DFT results

Rb2VO(P2O7) [P212121]; r²SCAN+U; shear modulus 18.8 GPa; elastic modulus (E) 47.6 GPa; Poisson's ratio ν 0.27; D_calc 3.27 g/cm3; bulk modulus 32.5 GPa; universal anisotropy index A^U 1.5
C10H7N5O2 [Cc]; r²SCAN+rVV10; shear modulus 6.4 GPa; elastic modulus (E) 16.5 GPa; Poisson's ratio ν 0.30; D_calc 1.57 g/cm3; bulk modulus 12.6 GPa; universal anisotropy index A^U 2.2
NaLaBiSb3O11 [P23]; DFT (r2SCAN); shear modulus 59 GPa; elastic modulus (E) 154 GPa
Ga7BN8 [Cm]; DFT (r2SCAN); shear modulus 123 GPa; elastic modulus (E) 309 GPa; Poisson's ratio ν 0.25; D_calc 5.98 g/cm3; bulk modulus 209 GPa; universal anisotropy index A^U 0.15
YMo6Se4S4 [P1]; DFT (r2SCAN); shear modulus 27.7 GPa; elastic modulus (E) 72.8 GPa; Poisson's ratio ν 0.31; D_calc 6.20 g/cm3; bulk modulus 47.1 GPa; universal anisotropy index A^U 5.1
Ca2CrNbO6 [P21/c]; r²SCAN+U; shear modulus 104 GPa; elastic modulus (E) 262 GPa; Poisson's ratio ν 0.26; D_calc 4.65 g/cm3; bulk modulus 182 GPa; universal anisotropy index A^U 0.10
Sc5MgRh4 [P4/mmm]; DFT (r2SCAN); shear modulus 48.1 GPa; elastic modulus (E) 125 GPa; Poisson's ratio ν 0.30; D_calc 6.12 g/cm3; bulk modulus 100 GPa; universal anisotropy index A^U 0.27
CaPtGeO6 [P-31c]; DFT (r2SCAN); shear modulus 56.0 GPa; elastic modulus (E) 145 GPa; Poisson's ratio ν 0.30; D_calc 6.00 g/cm3; bulk modulus 106 GPa; universal anisotropy index A^U 0.81